Simulation summary

Q: What does PBEsol+DMFT give for Nb4TaC4 [No. 87]?
A: The electronic heat capacity coefficient γ is 7.686 mJ/(mol K²).

Q: What does PBEsol+DMFT give for Y2ScNiZn2 [No. 10]?
A: The electronic heat capacity coefficient γ is 9.948 mJ/(mol K²).

Task: estimate the PBEsol+DMFT result for MnRe3Ga4Si4 [No. 107].
Answer: electronic heat capacity coefficient γ 1.15 mJ/(mol K²)

Task: estimate the PBEsol+DMFT result for TiAg [No. 227].
Answer: electronic heat capacity coefficient γ 13.158 mJ/(mol K²)

Task: estimate the PBEsol+DMFT result for Co4Ni3Ir [No. 10].
Answer: electronic heat capacity coefficient γ 119.92 mJ/(mol K²)

Task: estimate the PBEsol+DMFT result for RhIrAl2 [No. 225].
Answer: electronic heat capacity coefficient γ 3.500 mJ/(mol K²)

Q: What does PBEsol+DMFT give for the (111) surface plane of Co8N [No. 225] (8.2 Å slab)?
A: The electronic heat capacity coefficient γ is 189.99 mJ/(mol K²).

Q: What does PBEsol+DMFT give for HfCo4Ga3 [No. 123]?
A: The electronic heat capacity coefficient γ is 15.896 mJ/(mol K²).

Q: What does PBEsol+DMFT give for the (11-20) surface plane of SrPdSb [No. 187] (11.3 Å slab)?
A: The electronic heat capacity coefficient γ is 4.593 mJ/(mol K²).

Task: estimate the PBEsol+DMFT result for fcc Fe [Fm-3m] (-1.5% uniaxial strain along [110]).
Answer: electronic heat capacity coefficient γ 23.41 mJ/(mol K²)
As measured, unstrained Fe (phase not stated) has a Sommerfeld coefficient of 5 mJ/(mol K²) (1 to 20 K).

Q: What does PBEsol+DMFT give for Co3Ag2Ru3 [No. 156] (remark: not the ground state)?
A: The electronic heat capacity coefficient γ is 51.528 mJ/(mol K²).

Q: What does PBEsol+DMFT give for Ir2PtNi [No. 47]?
A: The electronic heat capacity coefficient γ is 12.304 mJ/(mol K²).